| Formula | Symmetry | System | Functional | Remark | Result |
|---|---|---|---|---|---|
| cubic HfO₂ (110)/cubic CsPbBr₃ (110) heterojunction | - | - | r2SCAN+rVV10 with HSE06 band edges | - | valence band offset Ev(HfO₂) − Ev(CsPbBr₃) -2.43 eV; conduction band offset Ec(HfO₂) − Ec(CsPbBr₃) 1.98 eV |
| Ta₂Mn₃Be | R3̄m | - | HSE06 hybrid DFT | without LO-TO splitting | maximum zone-center phonon frequency (no LO-TO splitting) 611 cm^-1 |
| pyrophyllite dehydroxylate (Al₂Si₄O₁₁) | - | - | Boltzmann equation in r2SCAN+D4 | - | ratio of coherence conductivity κc to total lattice thermal conductivity κL at 300 K (BTE with the r2SCAN functional) 7.11 %; lattice thermal conductivity (κxx + κyy + κzz)/3 at 300 K (r2SCAN, BTE) 8.02 W/m·K; mean relative phonon linewidth at 300 K (dispersion-corrected r2SCAN) 2.3 %; lowest directional κL at 300 K (r2SCAN, phonon BTE) 1.42 W/m·K; maximum-to-minimum directional phonon thermal conductivity ratio at 300 K from vdW-corrected r²SCAN 8.9 |
| La2Au2SnGe | P3m1 | - | HSE06 hybrid DFT | - | calculated band gap 0.00 eV |
| CuAu-I ordered InGaAs₂ | - | defect pair of tellurium replacing arsenic and an interstitial hydrogen atom, an ordered alloy | HSE06 hybrid DFT | - | E_bind for p-type limit, EF = Ev (isolated defects minus complex) -0.38 eV |
| Sc₆TiRh₅ | Cmmm | - | r2SCAN meta-GGA | - | Sc 3d contribution to N(EF) in states per eV per Sc atom 0.30; Ti 3d contribution to N(EF) in states per eV per Ti atom 0.47; Rh 4d contribution to N(EF) in states per eV per Rh atom 0.18 |
| Sr₂CaS₃ | P3̄m1 | n-type carriers | HSE06 with spin–orbit coupling | - | Seebeck coefficient at 300 K and a carrier concentration of 1e+18 cm⁻³ -495 μV K⁻¹; Seebeck coefficient at 300 K and a carrier concentration of 1e+19 cm⁻³ -299 μV K⁻¹; Seebeck coefficient at 300 K and a carrier concentration of 1e+20 cm⁻³ -124 μV K⁻¹; Seebeck coefficient at 300 K and a carrier concentration of 1e+21 cm⁻³ -32 μV K⁻¹ |
| Tl₃Ac₂PuSe₆ | C2/m | - | r2SCAN+rVV10 | - | electron mass 13° off the a-axis 7.9 m0; electron effective mass me* along the b direction 18 m0; electron effective mass at 13° from c* 24 m0 |
| Am₂Pd₃AuSi₄ | P4̄m2 | - | r2SCAN meta-GGA | - | n(Au 5d) per atom summed over filled states 9.5; occupied Au 5d band center relative to the Fermi level -5.60 eV; n(Si 3p) per atom summed over filled states 2.8; occupied Si 3p band center relative to the Fermi level -3.48 eV |
| Bi2CrSe4Cl | C2/m | - | r2SCAN+rVV10 shifted to the HSE06 gap | - | refractive index n for 589 nm light polarised normal to (001) 3.75; n (E ∥ a, λ = 589 nm) 4.25; b-axis refractive index at 589 nm 4.74 |
| Sc₄SeS₅ | C2/m | - | r2SCAN shifted to the HSE06 gap | - | calculated onset energy in excess of the band gap Eg 1.59 eV; photon energy hν at the 10 per micron onset of direct absorption 3.11 eV; direct contribution to the absorption coefficient at 589 nm 0.37 per μm; ideal solar cell efficiency η (thickness L = 0.5 μm, direct absorption) 13.3 % |
| HfZr₂VN₄ | P2/m | - | PET-OMat-S (machine-learned potential) | - | softest optical mode frequency at q = 0 (negative if unstable) -52.70 cm^-1 |
| Ti₄CO₅ | C2/m | - | r2SCAN+U | - | principal component of the electric field gradient at the carbon site -0.38 ×10²¹ V/m²; C-site field-gradient asymmetry parameter 0.38 |
| Te | R3̄ | - | HSE06 with spin–orbit coupling | - | relaxation-time-normalized electrical conductivity of the undoped crystal at 600 K 0.014 ×10¹⁸ per Ω m s; relaxation-time-normalized electrical conductivity of the undoped crystal at 900 K 0.34 ×10¹⁸ per Ω m s |
| Na₃In(PO₄)₂ | P2₁/c | - | HSE06 hybrid DFT | - | calculated band gap 5.50 eV |
| Ga2Al2NAs3 | P-4m2 | +2.25% biaxial strain in the (001) plane, other dimensions held | N12-SX | - | calculated smallest direct gap 1.296 eV; median optical excitation energy 5.208 eV |